Simulation summary

With r2SCAN, we obtain for cerium monoxide [#225] a net magnetic moment of 0.00 μB per formula unit.
Calculations on Hf2MoO8Zr [#111] with PBEsol (remark: another spin order may be lower) yield a net moment of 2.00 μB/formula unit.
With r2SCAN, we obtain for BLiO6Si2 [#5] a total magnetic moment of 0.00 μB per formula unit.
Calculations on δ-AuSn [P63/mmc] with r2SCAN yield a total spin moment of 0.00 μB per formula unit.